With r²SCAN, we obtain for Ag3 Ti2 (I4/mmm) (at 5 GPa) a total magnetic moment per atom of 0.4 μB per atom.
With r²SCAN, we obtain for Cd2 F9 K3 Na1 (P3̄m1) a total magnetic moment per atom of 0.1 μB per atom.
Calculations on Ba2 Si1 Te4 (P2₁) with r²SCAN yield a total magnetic moment per atom of 0.0 μB per atom.
With r²SCAN+rVV10, we obtain for C18H28CuF2N4O6 (P-1) a total magnetic moment per atom of 0.0 μB per atom.
Calculations on CdCl2-type NiCl₂ with r²SCAN+U+rVV10 yield a total magnetic moment per atom of 0.0 μB per atom.
With r²SCAN, we obtain for C1 Fe1 Ga1 V1 (P3̄m1) a total magnetic moment per atom of 0.4 μB per atom.
Calculations on K1 La1 Mg4 N12 Zn12 (P312) with r²SCANh yield a total magnetic moment per atom of 0.0 μB per atom.
Calculations on Ba1 Os2 Re2 Si4 (C2/m) with BEEF-vdW yield a total magnetic moment per atom of 0.0 μB per atom.
Calculations on Ir1 Ni7 (Fm3̄m) with r²SCAN yield a total magnetic moment per atom of 0.8 μB per atom.
Calculations on Ba2 Bi1 O6 Yb1 (R3̄) with r²SCAN yield a total magnetic moment per atom of 0.0 μB per atom.
With r²SCAN, we obtain for Lu2 Ni1 Sb2 (P4̄m2) a total magnetic moment per atom of 0.0 μB per atom.
With r²SCAN, we obtain for C1 Ru7 (P6₃/mmc) a total magnetic moment per atom of 0.0 μB per atom.
With rVV10, we obtain for Co1 Fe1 Pd6 (P4/mmm) a total magnetic moment per atom of 0.9 μB per atom.
With r²SCAN, we obtain for Mn1 Na2 S4 Ti1 (P2/m) a total magnetic moment per atom of 0.6 μB per atom.
Calculations on Al2 Ca1 Si2 (I4/mmm) with r²SCAN yield a total magnetic moment per atom of 0.0 μB per atom.
Calculations on Ba5 O10 Ru2 (C222₁) with r²SCAN yield a total magnetic moment per atom of 0.0 μB per atom.